Cu3Au12Zn (space group P4/mmm)
functional: r2SCAN meta-GGA
formation energy relative to the convex hull: 16 meV atom⁻¹
crystal binding energy relative to isolated atoms: 3.44 eV per atom
N(EF): 0.28 per eV per atom
bare Sommerfeld coefficient: 10.6 mJ/(mol K²)
density: 16.74 g/cm^3
SOC-corrected formation energy: -0.060 eV per atom

monoclinic La₂Cu₂Ga₃ (space group C2/m, monoclinic)
functional: r2SCAN meta-GGA
formation energy relative to the convex hull: 122 meV atom⁻¹
crystal binding energy relative to isolated atoms: 3.91 eV per atom
N(EF): 0.57 per eV per atom
bare Sommerfeld coefficient: 9.38 mJ/(mol K²)
density: 7.17 g/cm^3

cubic CrMnFeAs (space group F4̄3m, cubic)
functional: r2SCAN meta-GGA
formation energy relative to the convex hull: 235 meV atom⁻¹
crystal binding energy relative to isolated atoms: 3.57 eV per atom
N(EF): 0.28 per eV per atom
bare Sommerfeld coefficient: 2.68 mJ/(mol K²)
density: 7.76 g/cm^3

cubic Co₂NiAl (space group Fm3̄m, cubic), +1.6% uniaxial strain along [111], other dimensions held
functional: PBEsol+DMFT
linear specific heat coefficient γ: 54.12 mJ/(mol K²)

cubic NaIrSe₂ (space group Fd3̄m, cubic), temperature: 300
functional: PET-OMAD, anharmonic (SCPH), at 300 K, on a structure that the potential relaxed and DFT didn't
volume at 300 K from SCPH with a machine-learned potential: 20.05 A^3/atom
S_vib (300 K, SCPH, MLIP): 135.2 J/(mol K)

tetragonal C₁₆H₂₄AgKN₄O₁₂ (space group I4/m, tetragonal)
functional: r²SCAN+rVV10
50 K vibrational entropy: 93 J/(mol K)
100 K vibrational entropy: 255 J/(mol K)
200 K vibrational entropy: 516 J/(mol K)
298 K vibrational entropy: 731 J/(mol K)
600 K vibrational entropy: 1270 J/(mol K)
1000 K vibrational entropy: 1798 J/(mol K)

orthorhombic Y₇Pd₂Se₂ (space group Imm2, orthorhombic)
functional: r2SCAN meta-GGA
formation energy relative to the convex hull: 22 meV atom⁻¹
crystal binding energy relative to isolated atoms: 4.89 eV per atom
N(EF): 0.64 per eV per atom
bare Sommerfeld coefficient: 16.5 mJ/(mol K²)
density: 5.81 g/cm^3

cubic Y₂(CO₃)₃ (space group I2₁3, cubic)
functional: r2SCAN meta-GGA
Cv(50 K): 43 J/(mol K)
Cv(100 K): 111 J/(mol K)
Cv(200 K): 176 J/(mol K)
Cv(298 K): 214 J/(mol K)
Cv(600 K): 284 J/(mol K)
Cv(1000 K): 319 J/(mol K)